First-principles data

compound & symmetry & theory & width of hyperbolic range [eV] & mean interband ε2 from 800 to 2500 nm \\
\hline
AgAu$_4$Zn$_{15}$ & P4/mmm & r2SCAN meta-GGA & 0.00 & 41 \\